1. orthorhombic HfMnCo intermetallic in Imma, orthorhombic: GGA-PBEsol (remark: not the ground state) magnetic moment 1.17 μB/formula unit
2. tetragonal Hf3VN4 (hafnium vanadium nitride) in P4/mmm, tetragonal: DFT-LDA total magnetic moment per formula unit 0.12 μB
3. hexagonal Sr3PdGa5 intermetallic in P-62m, hexagonal: GGA-PBEsol net moment 0.00 μB/formula unit
4. hexagonal V3GaC2 (vanadium gallium carbide) in P63/mmc, hexagonal: r²SCAN total spin moment 0.00 μB/formula unit
5. HoNiGe3 in Cmmm: r²SCAN (remark: 4f moments left out) M_tot 0.00 μB per formula unit
6. monoclinic KMnF3 (potassium manganese fluoride) in P21/m, monoclinic: LDA+U (remark: not the ground state) total magnetic moment 5.0 μB/formula unit
7. monoclinic NaY2AgSe4 (sodium yttrium silver selenide) in P2/m, monoclinic: r2SCAN+rVV10 net moment 0.00 μB/formula unit
8. tetragonal Al2 Ga6 Hf1 Ti2 Zn1 in P4/mmm, tetragonal: r²SCAN M_tot 0.00 μB per formula unit